| crystal | space group | case | method | remark | result | lab value |
|---|---|---|---|---|---|---|
| Au3Ag5 | P2/m, #10 | - | MACE-MPA-0 (machine-learned potential) | - | lowest optical phonon frequency at Γ (imaginary shown as negative) 53.55 cm^-1 | - |
| RuTaAs | F-43m, #216 | - | GGA-PBEsol | - | lowest optical phonon frequency at Γ (imaginary shown as negative) 180.7 cm^-1; ne − no 0.000 | - |
| Ga4PAs2Sb | R3m, #160 | - | GGA-PBEsol | - | lowest optical phonon frequency at Γ (imaginary shown as negative) 41.06 cm^-1 | - |
| Zn3SSeTe | Cm, #8 | [001], [010] shear strain component = +1.12% | GGA-PBEsol | - | lowest optical phonon frequency at Γ (imaginary shown as negative) 59.47 cm^-1 | - |
| GaAcF6 | R-3m, #166 | at 4 GPa | GGA-PBEsol | - | lowest optical phonon frequency at Γ (imaginary shown as negative) -76.78 cm^-1 | - |
| Al3In3PSb5 | Pmm2, #25 | - | PET-MAD-S 1.6 (machine-learned potential) | doubtful: it relaxed to a cell whose proportions differ from the given one's by over 8% | lowest optical phonon frequency at Γ (imaginary shown as negative) 39.16 cm^-1 | - |
| alpha-ThSi2-type LaSi2 | I41/amd | - | HSE | - | lowest optical phonon frequency at Γ (imaginary shown as negative) 107.3 cm^-1 | - |
| kawazulite (Bi2Te2Se) | - | [11-20], [1-100] shear strain component = +5.4% | rev-vdW-DF2 | - | lowest optical phonon frequency at Γ (imaginary shown as negative) 36.12 cm^-1 | - |
| SnNi2Sc2 | Immm, #71 | - | r²SCAN | - | lowest optical phonon frequency at Γ (imaginary shown as negative) 92.66 cm^-1 | - |
| PbHgCuAgTe4 | I-4, #82 | - | DFT-LDA | - | lowest optical phonon frequency at Γ (imaginary shown as negative) 31.27 cm^-1 | - |
| InScLa2O6 | P21/c, #14 | - | GGA-PBEsol | - | lowest optical phonon frequency at Γ (imaginary shown as negative) 79.06 cm^-1 | - |
| Al2InP3 | Immm, #71 | - | HSE03 | - | lowest optical phonon frequency at Γ (imaginary shown as negative) 37.96 cm^-1 | - |
| NiPdO2 | R-3m, #166 | - | GGA-PBEsol | - | lowest optical phonon frequency at Γ (imaginary shown as negative) 148.6 cm^-1 | - |
| Hg3PbTeSe3 | Cm, #8 | - | DFT-LDA | - | lowest optical phonon frequency at Γ (imaginary shown as negative) 21.01 cm^-1 | - |
| Zn2HgBeS3Se | Cm, #8 | - | GGA-PBEsol | - | lowest optical phonon frequency at Γ (imaginary shown as negative) 29.65 cm^-1 | - |
| PdAuSb | F-43m, #216 | - | DFT-LDA | - | lowest optical phonon frequency at Γ (imaginary shown as negative) 105.9 cm^-1 | - |
| MgZn4SSe4 | R3m | - | r²SCAN | - | lowest optical phonon frequency at Γ (imaginary shown as negative) 35.14 cm^-1 | - |
| K5H4F | Immm | - | PET-MAD-S 1.6+D3(BJ) (machine-learned potential) | - | lowest optical phonon frequency at Γ (imaginary shown as negative) 81.41 cm^-1 | - |
| Ta2LiNaS4 | P-3m1, #164 | (0001) in-plane biaxial strain of -1.5%, no out-of-plane cell relaxation | GGA-PBEsol | - | lowest optical phonon frequency at Γ (imaginary shown as negative) 47.99 cm^-1 | - |
| Ti5RuFe4 | P4/mmm | - | GGA-PBEsol | - | lowest optical phonon frequency at Γ (imaginary shown as negative) 69.39 cm^-1 | - |
| 2H-SiC | P63mc | -0.8% uniaxial strain along [1-100] | r²SCAN | - | lowest optical phonon frequency at Γ (imaginary shown as negative) 270.6 cm^-1; κl,avg (300 K) 485.7 W m⁻¹ K⁻¹; κL perpendicular to c at 300 K 512.2 W m⁻¹ K⁻¹; phonon thermal conductivity along the c-axis at 300 K 432.7 W m⁻¹ K⁻¹; average κL at 300 K (isotopically pure) 550.7 W m⁻¹ K⁻¹ | SiC (6H, P63mc): thermal conductivity 4.9 W/(cm K) (single crystal, in the basal plane, 300 K, n-type, N impurity 1e17 per cm3, longitudinal heat flow); unstrained SiC (4H, P63mc): thermal conductivity 345 W/(m K) (single crystal, along c, 300 K, semi-insulating); unstrained SiC (6H, P63mc): thermal conductivity 5 W/(cm K) (300 K) |
| ZnCu2I4 | P-42m, #111 | - | GFN1-xTB (tight binding) | - | lowest optical phonon frequency at Γ (imaginary shown as negative) 57.00 cm^-1 | - |
| ZrSn5N8 | R-3m | - | r²SCAN | - | lowest optical phonon frequency at Γ (imaginary shown as negative) 87.22 cm^-1; κl,avg (300 K) 26.07 W m⁻¹ K⁻¹; κL perpendicular to c at 300 K 25.59 W m⁻¹ K⁻¹; phonon thermal conductivity along the c-axis at 300 K 27.03 W m⁻¹ K⁻¹; average κL at 300 K (isotopically pure) 26.99 W m⁻¹ K⁻¹ | - |
| CsCl-type AlPd | - | (001) in-plane biaxial strain of +2.4%, no out-of-plane cell relaxation | SG4 | - | lowest optical phonon frequency at Γ (imaginary shown as negative) 212.1 cm^-1 | - |